DFT results

formula & space group & theory & remark & result \\
\hline
Rb2SrZn2S4 & C2/m & PBEsol & - & unit cell volume (18 atoms) 463.2 Å³; volume per atom 25.73 Å³ \\
MgAgAs-type ScAuSn & - & PET-OMAD-S (machine-learned potential) & - & unit cell volume 264.0 Å³; number of formula units Z 4; volume per atom 22.00 Å³ \\
RuSi$_{3}$ & P1, No. 1 & r²SCAN & - & unit cell volume (Z = 20) 1244 Å³ \\
K$_{4}$Ag$_{2}$Se & I$\bar{4}$2d, No. 122 & r2SCAN+rVV10 & - & unit cell volume 976.4 Å³; number of atoms in the cell 28 \\
Sc$_{4}$HfRu & P4/mmm, No. 123 & PET-OMAD-S (machine-learned potential) & - & unit cell volume (Z = 1) 126.4 Å³ \\
NbW$_{2}$S$_{4}$ & C2/m, No. 12 & HSE06 & - & unit cell volume (14 atoms) 229.1 Å³; volume per atom 16.36 Å³ \\
γ-molybdenum monocarbide & P$\bar{6}$m2, No. 187 & PET-OMat-S (machine-learned potential) & - & unit cell volume 20.79 Å³; number of atoms in the cell 2 \\
Pt$_{2}$AgB & Cmmm, No. 65 & HSE06 & - & unit cell volume 117.3 Å³; number of formula units Z 2; volume per atom 14.66 Å³ \\
Rb$_{2}$ZrO$_{2}$S & Cmcm, No. 63 & r2SCAN+rVV10 & - & unit cell volume 543.6 Å³; number of atoms in the cell 24 \\
Sr$_{2}$Al$_{3}$O$_{6}$ & I$\bar{4}$3m, No. 217 & HSE06 & - & unit cell volume 804.3 Å³; number of atoms in the cell 44 \\
La$_{8}$PdCu$_{2}$ & C2/m, No. 12 & r²SCAN & - & unit cell volume (Z = 2) 660.9 Å³ \\
CsBe$_{4}$P$_{3}$ & P4/mmm, No. 123 & PET-OMat-S (machine-learned potential) & - & unit cell volume (8 atoms) 137.6 Å³ \\
Nb$_{3}$Ru & Immm, No. 71 & PET-OMat-S (machine-learned potential) & - & unit cell volume 137.0 Å³; number of atoms in the cell 8 \\
ScCo2Ge & Fm-3m & r²SCAN & - & unit cell volume (16 atoms) 210.6 Å³; volume per atom 13.16 Å³ \\
Ta$_{3}$Mo$_{2}$ & I4/mmm, No. 139 & HSEsol & - & unit cell volume (Z = 2) 164.8 Å³ \\
CdGaSbS & R3m, No. 160 & HSE06 & - & unit cell volume (hexagonal axes) 327.2 Å³; number of formula units Z 3; volume per atom 27.27 Å³ \\
NaLaTi$_{2}$S$_{6}$ & P4/mmm, No. 123 & PBE & - & unit cell volume (10 atoms) 213.9 Å³ \\
ZrPb$_{2}$ & P2$_{1}$/m, No. 11 & PET-OMAD-S (machine-learned potential) & - & unit cell volume 148.2 Å³; number of atoms in the cell 6 \\
CaTiN$_{2}$ & I$\bar{4}$2d, No. 122 & PBEsol & - & unit cell volume (16 atoms) 224.2 Å³; volume per atom 14.01 Å³ \\
La$_{36}$NbW$_{5}$O$_{72}$ & P$\bar{1}$, No. 2 & PBEsol & - & unit cell volume 1784 Å³; number of atoms in the cell 114 \\
SiH$_{3}$I & Pmn2$_{1}$, No. 31 & HSE06+D3 & - & unit cell volume 219.5 Å³; number of formula units Z 2; volume per atom 21.95 Å³ \\
HZn2PSe5 & P-1 & SevenNet-0 (machine-learned potential) & doubtful: it relaxed to a cell whose proportions differ from the given one's by over 8% & unit cell volume 531.9 Å³; number of atoms in the cell 18; volume per atom 29.55 Å³ \\
InSn$_{2}$Br$_{5}$ & I4/mcm, No. 140 & r2SCAN+rVV10 & - & unit cell volume 974.4 Å³; number of atoms in the cell 32; volume per atom 30.45 Å³ \\
KClF2 & R-3m & LDA & - & unit cell volume (hexagonal axes) 251.5 Å³; number of formula units Z 3 \\
SrPtSi$_{3}$ & I4mm, No. 107 & r²SCAN & - & unit cell volume (10 atoms) 184.9 Å³ \\
TaWNb & Amm2, No. 38 & SevenNet-0 (machine-learned potential) & - & unit cell volume (Z = 4) 209.5 Å³ \\
ScMnBr$_{5}$ & C2/c, No. 15 & HISS & - & unit cell volume 949.2 Å³; number of atoms in the cell 28 \\
SrHf$_{3}$Sn$_{5}$ & P6/mmm, No. 191 & r²SCAN & - & unit cell volume (Z = 1) 241.3 Å³ \\
YMnNiGe2 & I-4m2 & PET-OMat-S (machine-learned potential) & - & unit cell volume (Z = 2) 168.4 Å³ \\
MnRuRhGe & F$\bar{4}$3m, No. 216 & PBEsol & - & unit cell volume 211.7 Å³; number of atoms in the cell 16 \\
Na$_{2}$Ni$_{2}$Pd$_{3}$S$_{6}$ & Immm, No. 71 & r2SCAN+rVV10 & - & unit cell volume (26 atoms) 450.1 Å³ \\
half-Heusler ScNiBi & F$\bar{4}$3m, No. 216 & SevenNet-l3i5 (machine-learned potential) & - & unit cell volume 244.5 Å³; number of atoms in the cell 12 \\